With PBEsol + spin-orbit coupling, we obtain for Ta4Nb in #87 a superconducting gap Δ of 1.5 meV, a relative width of the superconducting gap distribution of 22 %, a London magnetic penetration depth of 37 nm, a coherence length ξ of 38 nm, an electronic specific heat coefficient γ including electron-phonon enhancement of 32 mJ/(K² mol of formula units) and a density of states at the Fermi level for both spins of 1.34 per eV per atom. With PBEsol + spin-orbit coupling, we obtain for La2Ir2Cu in Immm a superconducting gap Δ of 0.24 meV, a relative width of the superconducting gap distribution of 58 %, a London magnetic penetration depth of 66 nm, a coherence length ξ of 230 nm, an electronic specific heat coefficient γ including electron-phonon enhancement of 12 mJ/(K² mol of formula units) and a density of states at the Fermi level for both spins of 0.62 per eV per atom.